DFT results

We ran PBEsol on LiF$_2$ (space group P$\bar{1}$) and found that its calculated direct band gap is 2.601 eV.

We ran r2SCAN+SOC on CsRbLiAlH$_6$ (space group P3m1) and found that its calculated direct band gap is 3.237 eV.

When LaGe$_2$NbO$_8$ (space group I$\bar{4}$m2) is calculated with mBJ, the calculated direct band gap is 3.389 eV.

When Mg$_2$Pb$_2$SnS$_5$ (space group R3m) (under uniaxial strain of +1.2% in the [0001] direction) is calculated with HISS, the calculated direct band gap is 1.523 eV, the elastic strain energy is 0.877 meV/atom and the tension-positive uniaxial stress is 1.053 GPa.

We ran TPSS on LaYO3 (space group R-3) (+1.5% biaxial strain in the (11-20) plane, other dimensions held) and found that its calculated direct band gap is 4.542 eV.

We ran DD-r2SCANH on C6H28N6S6Pb2 (space group P-1) and found that its calculated direct band gap is 3.849 eV.

When Ga$_2$TeSe$_2$ (space group P1) is calculated with HSEsol, the calculated direct band gap is 1.922 eV.

We ran ωB97X on LaYLu$_2$O$_6$ (space group P4/mmm) and found that its calculated direct band gap is 7.799 eV.